Simulation summary

formula	space group	method	result
BaNiTe$_{2}$O$_{8}$	R-3, No. 148	LDA	unit-cell volume (hexagonal axes, Z = 3) 480.8 Å³
Mg$_{2}$Sr	I4$_{1}$/amd, No. 141	GGA-PBEsol	unit cell volume (12 atoms) 365.7 Å³